First-principles data

r2SCAN gives SrFeGa4 (space group Pmma) an average QTAIM atomic volume of Sr of 19.3 Å3, an average QTAIM atomic volume of Fe of 14.8 Å3 and an average QTAIM atomic volume of Ga of 20.2 Å3.